Simulation summary

When Ti$_2$Cl$_3$Br$_3$ [Amm2, no. 38] (+1.5% biaxial strain in the (010) plane) is calculated with PBEsol+DMFT, the electronic specific heat coefficient is 36.256 mJ/(mol K²).
When Sc$_6$Rh$_7$Al$_{16}$ [Fm-3m, no. 225] is calculated with r2SCAN, the S$_{vib}$(50 K) is 46 J/(mol K), the S$_{vib}$(100 K) is 197 J/(mol K), the S$_{vib}$(200 K) is 519 J/(mol K), the S$_{vib}$(298 K) is 763 J/(mol K), the S$_{vib}$(600 K) is 1238 J/(mol K) and the S$_{vib}$(1000 K) is 1601 J/(mol K).
When Cr$_2$Mn [I4/mmm, no. 139] is calculated with r2SCAN, the formation energy relative to the convex hull is 30 meV/atom, the cohesive energy (E$_{coh}$) is 3.37 eV per atom, the total density of states (TDOS) at E$_F$ is 0.45 per eV per atom, the Sommerfeld parameter γ from the bare DOS at E$_F$ is 3.15 mJ/(mol K²) and the density is 6.35 g/cm3.
We ran r2SCAN+rVV10 on a-Zn$_{0.74}$In$_{0.26}$O$_{1.13}$ (remark: a learned potential made the glass) and found that its vibrational entropy at 300 K is 2.85 k_B per atom and its zero-point energy (ZPE) is 57.4 meV/atom.
We ran r2SCAN+rVV10 on NiCr2Te2 [Ibam] and found that its formation energy relative to the convex hull is 116 meV/atom, its cohesive energy (E$_{coh}$) is 3.69 eV per atom, its total density of states (TDOS) at E$_F$ is 0.21 per eV per atom, its Sommerfeld parameter γ from the bare DOS at E$_F$ is 2.45 mJ/(mol K²), its density is 6.76 g/cm3 and its SOC-corrected formation energy is -0.196 eV per atom.
We ran r2SCAN on SrCuAu$_2$ [R-3m, no. 166] and found that its formation energy relative to the convex hull is 98 meV/atom, its cohesive energy (E$_{coh}$) is 3.63 eV per atom, its total density of states (TDOS) at E$_F$ is 0.25 per eV per atom, its Sommerfeld parameter γ from the bare DOS at E$_F$ is 2.36 mJ/(mol K²), its density is 9.99 g/cm3 and its SOC-corrected formation energy is -0.498 eV per atom.
When MgAl$_2$TeS$_6$ [C2/c, no. 15] is calculated with r2SCAN, the heat capacity at constant volume (50 K) is 50 J/(mol K), the heat capacity at constant volume (100 K) is 117 J/(mol K), the heat capacity at constant volume (200 K) is 190 J/(mol K), the heat capacity at constant volume (298 K) is 218 J/(mol K), the heat capacity at constant volume (600 K) is 241 J/(mol K) and the heat capacity at constant volume (1000 K) is 246 J/(mol K).
When the (11-20) surface of Zr2NiAsP [P63/mmc] (3.8 Å film) is calculated with PBEsol+DMFT, the electronic specific heat coefficient is 10.195 mJ/(mol K²).